Simulation summary

According to r2SCAN+U, eldfellite (sodium ferric sulfate) has a unit cell volume of 295.4 Å³ and a number of formula units Z of 2.